Within rev-vdW-DF2, ZrHfMg2N4 (P2/m) (remark: doubtful) is found to have a mean electron effective mass of 0.36 electron masses. Electrons in Cs4CaMg3F12 (R-3m) was studied in r2SCAN + spin-orbit coupling, where its Seebeck coefficient at 900 K (doping 1e+18 per cm³) equals -536 μV/K, its Seebeck coefficient at 900 K (doping 1e+19 per cm³) equals -340 μV/K and its Seebeck coefficient at 900 K (doping 1e+20 per cm³) equals -157 μV/K. a ZnGa2O4(100)/SiSe2(010) junction was studied in r2SCAN+rVV10 with HSE06 band edges, where its valence offset (film less substrate) equals -2.73 eV and its conduction offset (film less substrate) equals -0.963 eV. Within r2SCAN with HSE06 band edges, copper on the yttrium site (Cu_Y) in CuYS2 (Pnma) is found to have a unpaired electrons (charge -1) of 1 and a unpaired electrons (charge -2) of 0.00. Within r2SCAN+rVV10, the ScGe(010)/TiAlN2(001) [rock salt (100)] interface is found to have a work of separation of 1.61 J/m², a shortest distance across of 2.42 Å and a contact potential of 1.37 eV. Within PET-OMAD-S (machine-learned potential), NbZnGa (P4/nmm) is found to have a shear modulus (Hill average) of 39.00 GPa, a Young's modulus (Hill average) of 106.7 GPa, an elastic constant C11 of 221.6 GPa, an elastic constant C12 of 123.3 GPa, an elastic constant C13 of 69.31 GPa and an elastic constant C33 of 249.0 GPa. Ga3Zn3Zr2 (Pmmm) was studied in DFT-r2SCAN, where its colour CIELAB (L*) equals 78, its colour CIELAB (a*) equals -3, its colour CIELAB (b*) equals -3 and its colour CIELAB (C*) equals 4. A phosphorus-for-silicon substitution (P_Si) in CuLa3SiSe7 (P63) was studied in r2SCAN+rVV10 with HSE06 band edges (remark: further charges may be stable), where its transition level above valence band (+1/-1) equals 1.51 eV and its transition level below conduction band (+1/-1) equals 0.77 eV. Within DFT-HSE06, Au2Ba5N2 (C2/m) is found to have a calculated band gap of 0.00 eV. Within r2SCAN and r2SCAN+rVV10, αII-vanadium oxyphosphate is found to have a static dielectric constant of 13.4. Within the Boltzmann equation for a metal (on r2SCAN's electron-phonon coupling, with PBEsol's spin-orbit correction), ordered Hf0.5Zr0.5N (P63/mmc) (spin-orbit: if heavy) is found to have a phonon-limited resistivity at 300 K in r2SCAN, with any correction for spin-orbit coupling of 39.20 μΩ cm, a phonon-limited resistivity at 300 K along the best direction of 22.97 μΩ cm, a ratio of the highest to the lowest resistivity by direction of 2.64, a mean free path of electrons at 300 K in r2SCAN, with any correction for spin-orbit coupling of 23.1 nm, a Drude lifetime of the electrons at 300 K in r2SCAN, with any correction for spin-orbit coupling of 44.6 fs and a resistivity at 300 K of a square wire 8 nm wide in r2SCAN, with any correction for spin-orbit coupling of 56.4 μΩ cm. Ti3Au2Ga (P4/mmm) was studied in DFT-r2SCAN, where its colour CIELAB (L*) equals 76, its colour CIELAB (a*) equals -1, its colour CIELAB (b*) equals 0.00 and its colour CIELAB (C*) equals 1. BiGa3B4O12 (R32) was studied in DFT-r2SCAN, where its mean Bader charge (Bi) equals 2.09 e, its mean Bader charge (Ga) equals 2.09 e, its mean Bader charge (B) equals 2.43 e and its mean Bader charge (O) equals -1.51 e. Within r2SCAN+rVV10, C8H4BrNO3 (Pna21) is found to have an electrons per atom (filled shells, N 2p) of 3.7, a band centre from the valence band top (filled shells, N 2p) of -6.33 eV, an electrons per atom (filled shells, Br 4p) of 5.0 and a band centre from the valence band top (filled shells, Br 4p) of -2.20 eV. Within optB88-vdW, Sn2S2SeTe (P3m1) is found to have a density of states within about 0.2 eV of the Fermi level of 0.241 states/eV per atom. NaZn(OH)3 (P42bc) was studied in DFT-r2SCAN, where its bulk over shear modulus equals 2.03, its longitudinal sound speed equals 4.71 km/s, its transverse sound speed equals 2.57 km/s, its mean sound speed equals 2.87 km/s, its Debye temperature equals 403 K and its minimum lattice thermal conductivity equals 1.2 W/(m K). Within DFT-r2SCAN, Zn2CuF6 (P21/c) is found to have a rms displacement at 298 K (F, a) of 0.106 Å, a rms displacement at 298 K (F, b) of 0.122 Å and a rms displacement at 298 K (F, c) of 0.113 Å. A neutral rhodium-site vacancy (V_Rh) (site 3 of 5) in Rh12Zr3Sc (P4/mmm) (32 atoms per supercell, pure elements as reference) was studied in DFT-PBEsol, where its formation energy equals 2.34 eV. Within r2SCAN+SOC, Zr4NS (I41md) (remark: doubtful: it includes the strain energy of another functional's geometry) is found to have a formation energy of -1.24 eV per atom. Zn2Au9Sr (I41/amd) was studied in DFT-r2SCAN, where its states at the Fermi level equals 0.31 per eV per atom. Within r2SCAN+rVV10, the BeSe(110)/Sc2O3(110) interface is found to have a work of separation of 1.74 J/m², a shortest distance across of 1.56 Å and an interface dipole of 2.99 eV. NiCuF2 (R-3m) was studied in r2SCAN+U+rVV10 (remark: has imaginary modes; may be too low, without LO-TO splitting), where its highest phonon frequency equals 491 cm-1. PuCsCl14 (C2) was studied in r2SCAN+rVV10, where its nearest neighbours (Cl–Cl) equals 2.01 Å, its nearest neighbours (Pu–Cl) equals 2.48 Å and its nearest neighbours (Cs–Cl) equals 3.17 Å. HgCoNpO6 (P-31c) was studied in r2SCAN+U, where its hole mass (in the ab plane) equals 2.1 m_e and its hole mass (along c) equals 1.4 m_e.